Simulation summary

| Crystal | Space group | Case | Theory | Binding energy of the lowest direct exciton [eV] | Refractive index at 589 nm with excitons |
|---|---|---|---|---|---|
| SrMg2PAs | P3m1, No. 156 | in the CaMg2PAs lattice | G0W0+BSE | 0.218 | 3.096 |